Computed values

Q: What does r2SCAN+SOC give for KAc₂NbO₆ (C2/m)?
A: The spin-splitting energy ΔE (VB) is 0.00 meV, the valence-band spin-splitting coefficient α is 0.00 eV Å, the magnitude of the conduction-band spin splitting is 0.00 meV and the conduction band spin splitting parameter α_c is 0.00 eV Å.